DFT results

Au2RhBa5 (#55) by r²SCAN → computed band gap 0.00 eV
SnNi2Zr2 (#127) by r²SCAN → plasma frequency 3.67 eV, rms Fermi velocity 4.39 ×10⁵ m/s, resistivity times mean free path 16.7 ×10⁻¹⁶ Ω m², lowest plasma frequency 2.43 eV, highest plasma frequency 5.34 eV, resistivity times mean free path along best axis 8.06 ×10⁻¹⁶ Ω m²
tetragonal tantalum dioxide (100) grown on monoclinic scandium tantalate (010) by r²SCAN+rVV10 (remark: this method failed a lab check: work of separation) → work of separation 1.16 J/m²
WNa4Se4S (#19) by r²SCAN → density 3.79 g/cm³, energy above competing phases 38 meV/atom, cohesive energy 3.50 eV/atom
R-3m Bi2Te3(0001) on I4/mmm Bi2O2Se(103), fit 2 by r²SCAN+rVV10 → work of separation 0.370 J/m², shortest distance across 3.29 Å, interface dipole -0.000927 eV
Ti5Ge3 on InP(001) by r²SCAN with HSE06 band edges (remark: this method failed a lab check: a barrier's change between two contacts on one III–V crystal; this method failed a lab check: a barrier's change between two nitrides or other such compounds on Si or Ge) → electron barrier 0.31 eV, hole barrier 1.02 eV
In0.1875Al0.8125As0.75P0.25/In0.125Ga0.875As on GaAs(110) by HSE06 + SOC → electron barrier from the first layer into the second -0.243 eV, hole barrier from the first layer into the second -0.574 eV, computed first layer's gap 1.925 eV, computed second layer's gap 1.108 eV
ScCsS2 (#194), under 6 GPa pressure by GGA-PBEsol → computed smallest direct gap 2.282 eV
tetragonal WCaSr2O6, Sr on the Ca site by r²SCAN with HSE06 band edges (remark: The perfect crystal gains by a distortion that a defect or a carrier set off in another calculation, so it is probably unstable at 0 K, and these numbers are for the undistorted form) → zero phonon line (electron capture at charge +1) 3.28 eV, relaxation energy (electron capture at charge +1) 1.41 eV, mean phonon energy (electron capture at charge +1) 49 meV, classical barrier to nonradiative capture (electron capture at charge +1) 0.61 eV, emission peak if radiative (electron capture at charge +1) 1.86 eV, emission width at 300 K (electron capture at charge +1) 0.72 eV
Ga5Ni6Mg (#65), neutral vacancy on the Ga sublattice, Wyckoff position 4j (0, 0.34, 0.5), Ga-rich limit by r²SCAN (remark: ends as Ni on Ga's site beside a vacancy of Ni) → formation energy 0.91 eV
Ag4Cl3F2 (C2/c) by r²SCAN → resistivity times mean free path along worst axis 355 ×10⁻¹⁶ Ω m²
Sn2Na2CsCl7 (#44) by r²SCAN → r2SCAN gap without the coupling 1.89 eV
AgSe2 (#12) by r²SCAN+rVV10 → nearest neighbours (Se–Se) 2.31 Å, nearest neighbours (Ag–Se) 2.66 Å
WNb2Ba4O12 (#160) by r²SCAN → rms displacement at 298 K (O, c) 0.089 Å, rms displacement at 298 K (O, perpendicular to c) 0.094 Å
PaHI2 (#160) by r²SCAN+rVV10 → magnetic moment 0.50 μB per atom
COSe (#160), same cell size and shape as COS by rVV10 → elastic constant C33 75.85 GPa, elastic constant C44 4.48 GPa, Poisson's ratio (Hill average) 0.299
Np2HgCl6 (#12) by r²SCAN+rVV10 → energy above hull 210 meV/atom, cohesive energy 4.09 eV/atom, density 5.03 g/cm³, formation energy with spin-orbit coupling -1.940 eV/atom
Zr3PdC (Cmcm) by r²SCAN → elastic constant (C44) 56.5 GPa, elastic constant (C55) 79.1 GPa, elastic constant (C66) 66.3 GPa
CaSrO2 (#141) by r²SCAN → mean Bader charge (Sr) 1.52 e, mean Bader charge (Ca) 1.54 e, mean Bader charge (O) -1.53 e
AcHBrCl (#160) by r²SCAN+rVV10 → mean Bader charge (Ac) 2.13 e, mean Bader charge (H) -0.66 e, mean Bader charge (Br) -0.71 e, mean Bader charge (Cl) -0.76 e
Li2PbPuBr8 (P-1) by r²SCAN+U → volume 33.0 Å³ per atom
SrB2O3F2 (#157) by r²SCAN+rVV10 → volume 9.7 Å³ per atom
VHf3Te8 (#166) by r²SCAN+rVV10 → states at Fermi level with spin-orbit coupling 0.39 per eV per atom
HgAs2 (#164) by r²SCAN+rVV10 → energy above hull 37 meV/atom, cohesive energy 2.25 eV/atom, density 7.22 g/cm³, formation energy with spin-orbit coupling 0.061 eV/atom